We ran DFT-LDA on CoRu [P3m1, No. 156] (remark: doubtful; another spin order may be lower) and found that its magnetic moment is 0.65 μB per formula unit.
We ran GGA-PBE on VAg3 [Pm-3m] (remark: another spin order may be lower) and found that its magnetic moment is 3.53 μB per formula unit.
When AlV3O9 [C2/c] is calculated with r2SCAN+U, the magnetic moment is 0.00 μB per formula unit.
When pyrochlore Pr2Sn2O7 is calculated with HSE06 hybrid DFT (remark: 4f moments left out), the net moment per formula unit is 0.00 μB.
We ran r2SCAN meta-GGA on antiperovskite Fe3CuN and found that its magnetic moment is 8.0 μB/formula unit.
When TiPt6Ge6 [P6/mmm] is calculated with GGA-PBEsol (remark: another spin order may be lower), the net magnetic moment is 0.84 μB/formula unit.
We ran r2SCAN+rVV10 on Zr(CO3)2 [Fdd2] and found that its magnetic moment is 0.00 μB per formula unit.
We ran r2SCAN meta-GGA on WTc [Pm-3m, No. 221] and found that its total magnetic moment is 0.00 μB per formula unit.
We ran r2SCAN meta-GGA on Er2MoO5 [P42/m, No. 84] (remark: 4f moments left out) and found that its magnetic moment is 0.00 μB/formula unit.
We ran r2SCAN meta-GGA on CoZn [I41/amd, No. 141] (remark: the magnetic order is undecided) and found that its magnetic moment is 1.6 μB per formula unit.
When Ni6GaO8 [Fm-3m, No. 225] is calculated with r2SCAN meta-GGA (remark: the magnetic order is undecided), the magnetic moment per formula unit is 1.00 μB.
We ran r2SCAN meta-GGA on Cs5GdO4 [Cm, No. 8] (remark: the magnetic order is undecided) and found that its magnetic moment per formula unit is 7.0 μB.
We ran GGA-PBEsol on MoCrGe2S2 [P2/m, No. 10] and found that its net magnetic moment is 0.00 μB/formula unit.
When MgTiNi4 [F-43m] is calculated with r2SCAN meta-GGA, the net magnetic moment per f.u. is 0.00 Bohr magnetons.
When HgInAsSe [R3m, No. 160] is calculated with HSE06 hybrid DFT, the total magnetic moment is 0.00 μB per formula unit.
When NaNiIO6 [P312, No. 149] is calculated with r2SCAN meta-GGA, the total magnetic moment is 0.00 μB per formula unit.
We ran r2SCAN meta-GGA on CdMn2NAs [Cmcm, No. 63] (remark: doubtful: it relaxed to a cell whose proportions differ from the given one's by over 8%) and found that its net magnetic moment is 0.00 μB/formula unit.
When YNi4B [P6/mmm] is calculated with r2SCAN meta-GGA, the total magnetic moment is 0.00 μB per formula unit.
When Zn2InPS2 [P3m1, No. 156] is calculated with r2SCAN+rVV10, the magnetic moment per formula unit is 0.00 μB.
When LaRuPH [P4/nmm, No. 129] is calculated with r2SCAN meta-GGA, the magnetic moment is 0.00 μB per formula unit.
We ran r2SCAN meta-GGA on SnSiO4 [P-1, No. 2] and found that its net moment per formula unit is 0.00 μB.
We ran r2SCAN+rVV10 on ludlamite (H8Fe3P2O12) (remark: other calculations of this phase find no net moment) and found that its net moment is 12.0 μB/formula unit.
We ran r2SCAN meta-GGA on BeF2 [Fd-3m, No. 227] and found that its total magnetic moment is 0.00 μB per formula unit.
When SrCr2O5 [P21/m] is calculated with r2SCAN meta-GGA, the magnetic moment is 0.00 μB/formula unit.